## Ti2Pt2Ni2InAl (P-4m2)
OFR2 results
volume of the unit cell: 115.9 Å³
number of formula units Z: 1
volume per atom: 14.49 Å³

## K2Po (I4/mmm)
DFT-LDA results
volume of the unit cell (Z = 2): 269.5 Å³
volume per atom: 44.91 Å³